DFT results

Formula, Symmetry, Method, Result
indium(II) telluride (InTe), Pm-3m, r2SCAN+rVV10, unit cell volume 56.14 Å³; number of atoms in the cell 2
simple cubic elemental tin, -, optB88-vdW, unit cell volume (1 atom) 30.23 Å³
TaWS4, P-6m2, rev-vdW-DF2, cell volume 111.9 Å³; number of formula units Z 1; volume per atom 18.65 Å³
SrCu2Al9, P6/mmm, rMS-RPBEl, unit-cell volume 222.6 Å³; number of atoms in the cell 12